Computed values

Formula & Symmetry & Theory & Result \\
\hline
Pr2O2Te & P-3m1 & MACE-MPA-0 (machine-learned potential) & unit cell volume (Z = 1) 110.8 Å³ \\
orthorhombic V2OBr2 & Fddd & r2SCAN+U & unit cell volume (Z = 8) 752.4 Å³; volume per atom 18.81 Å³ \\
1T-platinum(IV) selenide & - & rev-vdW-DF2 & unit cell volume 61.75 Å³; number of atoms in the cell 3 \\
hexagonal dysprosium platinum arsenide (DyPtAs) & P63/mmc & r2SCAN & unit cell volume 240.0 Å³; number of atoms in the cell 12; volume per atom 20.00 Å³ \\
cubic Au-Sn compound Au3Sn & Fm-3m & r2SCAN & unit cell volume 311.7 Å³; number of atoms in the cell 16; volume per atom 19.48 Å³ \\
ScF3 & R-3c & PBEsol & unit cell volume (hexagonal axes, Z = 6) 389.3 Å³ \\
tetragonal magnesium monoxide & P42/mnm & LDA & unit cell volume 96.19 Å³; number of atoms in the cell 8 \\
tetragonal LaY2Co2B2O3 & I4/mmm & PET-MAD-S 1.6 (machine-learned potential) & unit cell volume 250.0 Å³; number of formula units Z 2 \\